La3CO2 (P-3m1) by DFT-r2SCAN → 5d-projected local density of states at the Fermi level per eV per lanthanum atom 0.38, 4f-projected local density of states at the Fermi level per eV per lanthanum atom 0.054, 2p-projected local density of states at the Fermi level per eV per carbon atom 0.055, 2p-projected local density of states at the Fermi level per eV per oxygen atom 0.026
ZrSi2 (Cmmm) by DFT-r2SCAN → 4d-projected local density of states at the Fermi level per eV per zirconium atom 0.48, 3p-projected local density of states at the Fermi level per eV per silicon atom 0.13